{"formula": "trigonal BaPb₂", "sg": "No. 164", "xc": "vdW-DF2", "Hill shear modulus [GPa]": 12.32, "VRH-averaged elastic modulus E [GPa]": 31.79, "second-order elastic constant C11 [GPa]": 47.20, "second-order elastic constant C12 [GPa]": 17.71, "second-order elastic constant C13 [GPa]": 17.54, "second-order elastic constant C33 [GPa]": 31.33}
{"formula": "monoclinic ordered NaMg₀.₅Zn₀.₅F₃", "sg": "No. 14", "xc": "r²SCAN", "average net Bader charge per Na atom [e]": 0.91, "average net Bader charge per Mg atom [e]": 1.79, "average net Bader charge per Zn atom [e]": 1.51, "average net Bader charge per F atom [e]": -0.85}
{"formula": "rhombohedral Au₄Ga₂Sn", "sg": "No. 166", "xc": "r²SCAN", "real relative permittivity (n² − k²) at 633 nm": -21, "imaginary part of the relative permittivity at 633 nm": 18}
{"formula": "half-Heusler LiMgBi", "xc": "r²SCAN", "ΔHf [eV per atom]": -0.5}
{"formula": "C12HNF10", "sg": "C2", "xc": "r²SCAN+rVV10", "mh* along c [m_e]": 9.7, "effective mass of holes in the b direction [m_e]": 15, "effective hole mass mh along the reciprocal axis a* [m_e]": 26}
{"formula": "tetragonal Ti₂RhGa₂", "sg": "No. 127", "xc": "r²SCAN", "imaginary part of the dielectric constant due to interband transitions at 3 eV": 16, "imaginary part of the dielectric constant due to interband transitions at 5 eV": 6.4}
{"formula": "Ba6Zn5In", "sg": "Cmmm", "xc": "r²SCAN", "imaginary part of the dielectric constant due to interband transitions at 0.5 eV": 51, "imaginary part of the dielectric constant due to interband transitions at 0.75 eV": 34, "imaginary part of the dielectric constant due to interband transitions at 1 eV": 27, "imaginary part of the dielectric constant due to interband transitions at 1.25 eV": 18, "imaginary part of the dielectric constant due to interband transitions at 1.5 eV": 13, "imaginary part of the dielectric constant due to interband transitions at 2 eV": 14}
{"formula": "monoclinic dysprosium oxysulfate", "sg": "No. 15", "xc": "r²SCAN", "electron occupation of the 5d subshell per dysprosium atom": 1.2, "centroid of the occupied Dy 5d PDOS (E_VBM = 0) [eV]": -2.36, "electron occupation of the 3p subshell per sulfur atom": 1.2, "centroid of the occupied S 3p PDOS (E_VBM = 0) [eV]": -7.04, "electron occupation of the 2p subshell per oxygen atom": 4.9, "centroid of the occupied O 2p PDOS (E_VBM = 0) [eV]": -2.75}
{"formula": "triclinic C₁₆H₄F₆P₂Se₂", "sg": "No. 2", "xc": "HSE06+D3", "mean atomic volume [Å³/atom]": 13}
{"formula": "wurtzite aluminium nitride", "xc": "MS2", "shear modulus of a randomly oriented polycrystal [GPa]": 128, "E (polycrystalline average) [GPa]": 320, "ν_iso": 0.246, "second-order elastic constant C11 [GPa]": 402, "second-order elastic constant C12 [GPa]": 139, "second-order elastic constant C13 [GPa]": 107, "observed": "shear modulus = 131 GPa (ceramic, average over several tests, plate impact tests), Young's modulus = 320 GPa (ceramic, 170 W/m/K grade substrate), Poisson's ratio = 0.25 (ceramic, hot-pressed), C11 = 410 GPa, C12 = 149 GPa, C13 = 100 GPa (wurtzite, 300 K)"}
{"formula": "orthorhombic CaCuIn", "sg": "No. 62", "xc": "r²SCAN", "⟨V_Bader⟩(Ca) [Å3]": 14.8, "⟨V_Bader⟩(Cu) [Å3]": 22.9, "⟨V_Bader⟩(In) [Å3]": 28.5}
{"formula": "Bi2PdZrO6", "sg": "C2", "case": "O vacancy, site 4c at 0.09 0.2 0.3", "xc": "HSE06", "remark": "further charges may be stable", "ε(+/2+) − Ev [eV]": 1.52, "Ec − ε(+/2+) [eV]": 1.10, "ε(0/+) − Ev [eV]": 1.61, "Ec − ε(0/+) [eV]": 1.01}
{"formula": "rhombohedral KCa₂PuO₆", "sg": "No. 146", "xc": "r²SCAN", "conduction-band effective mass along c [m_e]": 30}
{"formula": "rhombohedral Si₃Te₄", "sg": "No. 166", "xc": "rVV10", "frequency of the lowest Γ-point optical mode (negative values denote imaginary frequencies) [cm^-1]": 23.72}
{"formula": "GdAgZnP2", "sg": "P3m1", "xc": "r²SCAN", "CBM effective mass [m_e]": 0.51}
{"formula": "hexagonal Ba₂CuZnSn₂", "sg": "No. 187", "xc": "r²SCAN", "T_lum (film thickness 10 nm) [%]": 57, "spectral extent of optical hyperbolicity [eV]": 0.13, "⟨ε2^inter⟩ (800–2500 nm)": 21}
{"formula": "orthorhombic BaMgMnS₃", "sg": "No. 63", "case": "at 300 K", "xc": "r²SCAN", "50% thermal conductivity accumulation frequency at 100 nm grain size [cm^-1]": 72, "90% thermal conductivity accumulation frequency at 100 nm grain size [cm^-1]": 196}
{"formula": "YRhAuAg", "sg": "Pmmm", "xc": "PBEsol", "bulk modulus K [GPa]": 138}
{"formula": "tetragonal CeRh₂B₂C", "sg": "No. 139", "xc": "r²SCAN", "G [GPa]": 63.4, "Young modulus [GPa]": 173, "Poisson's coefficient ν": 0.36, "ρ_calc [g cm⁻³]": 8.39, "bulk modulus (K) [GPa]": 206, "universal anisotropy index A^U": 1.6}
{"formula": "TiZnGa", "sg": "P63/mmc", "xc": "mBEEF", "electronic density of states near the Fermi level (within about 0.2 eV) [states/eV per atom]": 0.378}
{"formula": "hexagonal Ga₂GeN", "sg": "No. 194", "case": "at 12 GPa", "xc": "r²SCAN", "(V − V0)/V0 [%]": -8.596}
{"formula": "Na2BeSiO4", "sg": "P21/c", "case": "interstitial O, in the growth that favours it most", "xc": "r²SCAN with HSE06 band edges", "formation energy with the Fermi level at midgap [eV]": 2.62}
{"formula": "tetragonal Ba₂As(1 0 0) slab", "sg": "No. 139", "case": "7.4 Å film", "xc": "PBEsol", "theoretical band gap [eV]": 0.0}
{"formula": "Ni2RuRh", "sg": "I-4m2", "xc": "r²SCAN", "bulk modulus K [GPa]": 273}
{"formula": "tetragonal CuSiP₂(1 0 1) slab", "sg": "No. 122", "xc": "r²SCAN", "specific surface energy [J/m2]": 0.9}
{"formula": "rhombohedral La₂Rh", "sg": "No. 166", "xc": "r²SCAN", "magnetic moment per atom [μ_B/atom]": 0.1}
{"formula": "orthorhombic LuFeO3", "sg": "Pnma", "xc": "HSE06", "optical dielectric constant": 5.00, "refractive index (RI)": 2.24, "Δn": 0.059, "electronic zero-frequency reflectivity R(0)": 0.146, "αe [Å³ per formula unit]": 7.48}
{"formula": "monoclinic C₁₀H₈I₂N₂Zn", "sg": "No. 15", "xc": "r²SCAN+rVV10", "magnitude of the Zn quadrupole coupling constant [MHz]": 10.5, "Zn NQR frequency ν_NQR (highest line) [MHz]": 2.99, "EFG tensor eigenvalue Vzz for I [×10²¹ V/m²]": 37.5, "electric field gradient asymmetry η at the iodine nucleus": 0.12, "magnitude of the I quadrupole coupling constant [MHz]": 625, "I NQR frequency ν_NQR (highest line) [MHz]": 187}
{"formula": "cubic BaSrSi", "sg": "No. 216", "xc": "r²SCAN", "n-type DOS effective mass [m_e]": 3.1, "effective density of states at the conduction band edge at room temperature [cm⁻³]": 1.4e+20, "energy difference between the first and second conduction bands [eV]": 1.26, "effective mass (holes) [m_e]": 1.2, "effective hole mass for density of states calculations [m_e]": 5.8, "hole effective density of states (Nv) at room temperature [cm⁻³]": 3.5e+20}
{"formula": "PbSnO3", "sg": "Cmcm", "xc": "r²SCAN", "frequency of the lowest Γ-point optical mode (negative values denote imaginary frequencies) [cm^-1]": 49.07}
{"formula": "monoclinic Sr₅Ga₆O₁₄", "sg": "No. 14", "case": "F interstitial defect", "xc": "the study of a defect (r²SCAN, against HSE06's band edges)", "mid-gap defect formation energy in the most favourable chemical-potential limit [eV]": 1.78, "midgap interstitial formation energy E_form relative to the elemental phase [eV]": -2.40}
{"formula": "orthorhombic HfNbFe", "sg": "No. 74", "xc": "PBEsol", "frequency of the lowest Γ-point optical mode (negative values denote imaginary frequencies) [cm^-1]": 54.70}